Ag3Pb intermetallic in Pm-3m; EAM (force field); cell volume 81.23 Å³; number of atoms in the cell 4
vacancy-ordered double perovskite Rb2SeBr6 in Fm-3m; DFT (r2SCAN); unit cell volume (Z = 4) 1201 Å³; volume per atom 33.36 Å³
niobium telluride NbTe3 in Cmcm; rVV10; volume of the conventional unit cell (16 atoms) 446.8 Å³
silver copper palladium oxide Ag4CuPd3O8 in C2/m; DFT (r2SCAN); volume of the unit cell (Z = 2) 417.6 Å³
Mn2O12Sc2Si in P-1; r2SCAN+rVV10; volume of the unit cell 543.3 Å³; number of atoms in the cell 34
Mg2STe3Zn2 in Pmm2; PET-OMat-S (machine-learned potential); conventional cell volume (8 atoms) 233.2 Å³; volume per atom 29.14 Å³
fct CoPt; PET-OMat-S (machine-learned potential); cell volume V (2 atoms) 26.89 Å³
WGeSi2O8 in Pm; DFT (PBE); volume of the unit cell (Z = 1) 111.2 Å³
thallium tin selenide Tl2SnSe5 in I4/mcm; r2SCAN+rVV10; conventional cell volume 878.1 Å³; number of formula units Z 4; volume per atom 27.44 Å³
calcium indium sulfide CaIn2S4 in Pnma; r2SCAN+rVV10; unit cell volume (28 atoms) 599.5 Å³
Ti2ZnAl3 in P63/mmc; DFT (r2SCAN); unit-cell volume (12 atoms) 185.4 Å³
Mg4S3Se2Zn in R3m; DFT (r2SCAN); cell volume (hexagonal axes) 702.1 Å³; number of formula units Z 3
Zr4S2Se5Te in P3m1; optB88-vdW; unit-cell volume 313.0 Å³; number of atoms in the cell 12; volume per atom 26.09 Å³
CsPt4HgAs in Cmmm; DFT (r2SCAN); unit-cell volume (28 atoms) 645.7 Å³; volume per atom 23.06 Å³
double perovskite FeMn2O6Re; r2SCAN+U; volume of the unit cell 215.6 Å³; number of formula units Z 2
Br2CdS3Sb2 in C2/m; r2SCAN+rVV10; volume of the unit cell 846.1 Å³; number of atoms in the cell 32; volume per atom 26.44 Å³